First-principles data

AgAlSiTe4 (I-4) by r²SCAN+rVV10 → dν/dP of the highest-wavenumber mode 8.4 cm-1/GPa, Grüneisen parameter of the highest-frequency mode 0.81, lowest mode gamma of vibrations at 50 cm-1 or higher 0.0, bulk modulus B 35 GPa
L10 FeNi (P4/mmm) by DFT-r2SCAN → dν/dP of the highest-wavenumber mode 3.1 cm-1/GPa, Grüneisen parameter of the highest-frequency mode 1.95, lowest mode gamma of vibrations at 50 cm-1 or higher 1.74, bulk modulus B 192 GPa
Cd4ZnO5 (R3m) by DFT-r2SCAN → dν/dP of the highest-wavenumber mode 6.8 cm-1/GPa, Grüneisen parameter of the highest-frequency mode 1.35, lowest mode gamma of vibrations at 50 cm-1 or higher -2.1, bulk modulus B 109 GPa
Sr2TiSnO6 (C2/m) by DFT-r2SCAN → dν/dP of the highest-wavenumber mode 6.6 cm-1/GPa, Grüneisen parameter of the highest-frequency mode 1.44, lowest mode gamma of vibrations at 50 cm-1 or higher 0.72, bulk modulus B 174 GPa
tetradymite Bi2Te2S by r²SCAN+rVV10 → dν/dP of the highest-wavenumber mode -0.2 cm-1/GPa, Grüneisen parameter of the highest-frequency mode -0.03, lowest mode gamma of vibrations at 50 cm-1 or higher -0.03, bulk modulus B 28 GPa
MoO2-type TcO2 by DFT-r2SCAN → dν/dP of the highest-wavenumber mode 5.0 cm-1/GPa, Grüneisen parameter of the highest-frequency mode 1.27, bulk modulus B 197 GPa
Sr2Ta2O7 (Cmcm) by DFT-r2SCAN → dν/dP of the highest-wavenumber mode 6.6 cm-1/GPa, Grüneisen parameter of the highest-frequency mode 1.01, lowest mode gamma of vibrations at 50 cm-1 or higher -0.33, bulk modulus B 134 GPa
SrBi2O6 (P-31m) by DFT-r2SCAN → dν/dP of the highest-wavenumber mode 6.3 cm-1/GPa, Grüneisen parameter of the highest-frequency mode 0.80, lowest mode gamma of vibrations at 50 cm-1 or higher -0.9, bulk modulus B 73 GPa